Computed values

tetragonal La5Si2Te (I4/mcm) was studied in r2SCAN, where its maximum ρλ over the transport axes equals 35.4 ×10⁻¹⁶ Ω m² and its spin polarization of the current equals 16 %. Within rev-vdW-DF2, Au6AgSn8 (R-3) is found to have a mean density of states in a window of roughly ±0.4 eV centred on EF of 0.400 states/eV per atom.